Simulation summary

1. VSnSb in Fmmm: DFT-r2SCAN unit cell volume (Z = 8) 498.5 Å³
2. ordered Sn0.1Ge0.3Si0.6 in Imm2: DFT-HSE06 volume of the conventional unit cell 442.7 Å³, number of atoms in the cell 20, volume per atom 22.13 Å³